Simulation summary

r2SCAN gives HfZn₃ (P4/mmm) a ρλ figure of merit for c-axis transport of 12.21 10⁻¹⁶ Ω m².
r2SCAN gives Y₃Au₂Si (P4/mmm) a ρλ figure of merit for c-axis transport of 24.54 10⁻¹⁶ Ω m².
PBEsol gives Pd₅Al (P4/mmm) a ρλ figure of merit for c-axis transport of 11.09 10⁻¹⁶ Ω m².